formula & symmetry & case & functional & result \\
\hline
YbB6 & Pm-3m & (100) surface, ending in half a plane of Yb over B & DFT (r2SCAN) & outward shift δz of outer Yb atoms with respect to mid-slab -0.50 Å \\
Rh$_2$B (112) & Pnma & B-terminated, with B and Rh beneath & DFT (r2SCAN) & outward shift δz of outer B atoms with respect to mid-slab -0.46 Å \\
Nb$_2$Ba$_2$O$_7$ (010) & Cmc2$_1$ & O-terminated, with BaO beneath & DFT (r2SCAN) & outward shift δz of outer O atoms with respect to mid-slab -0.08 Å \\
Sr2IrO4 & I41/acd & (103) surface, ending in SrO (out of Sr2IrO2) over O, SrIrO (out of Sr2IrO2), O, O, Sr2IrO2, O, O, Sr2IrO2 and O & DFT (r2SCAN) & outward shift δz of outer Sr atoms with respect to mid-slab -0.09 Å; outward shift δz of outer O atoms with respect to mid-slab -0.17 Å \\
chalcopyrite TlCuS2 & I-42d & (110) surface, ending in S over TlCu & DFT (r2SCAN) & outward shift δz of outer S atoms with respect to mid-slab -0.04 Å \\
AuTa$_{14}$S$_2$ (10$\bar{1}$1) & R$\bar{3}$ & terminated by half a layer of Au, with Ta beneath & DFT (r2SCAN) & outward shift δz of outer Au atoms with respect to mid-slab -0.19 Å \\
Au$_4$CaSr (10$\bar{1}$0) & P6/mmm & terminated by 2 Au, with SrCa beneath & DFT (r2SCAN) & outward shift δz of outer Au atoms with respect to mid-slab -0.07 Å \\
Cu$_2$CaGe$_2$ (001) & I4/mmm & terminated by half a layer of Ca, with Ge beneath & DFT (r2SCAN) & outward shift δz of outer Ca atoms with respect to mid-slab -0.37 Å \\
Mn$_3$Ba$_2$Sb$_2$O$_2$ (101) & I4/mmm & terminated by half a layer of MnO, with Sb beneath & DFT (r2SCAN) & outward shift δz of outer Mn atoms with respect to mid-slab -0.36 Å; outward shift δz of outer O atoms with respect to mid-slab -0.35 Å \\
inverse perovskite PbBa$_3$O (111) & - & terminated by half a layer of O, with Ba$_3$Pb beneath & r2SCAN+rVV10 & outward shift δz of outer O atoms with respect to mid-slab -0.55 Å \\
TaFeGe & Pnma & (100) surface, ending in Ta over Fe & DFT (r2SCAN) & outward shift δz of outer Ta atoms with respect to mid-slab -0.47 Å \\
AlY (010) & Cmcm & Y-terminated, with Al beneath & DFT (r2SCAN) & outward shift δz of outer Y atoms with respect to mid-slab -0.13 Å \\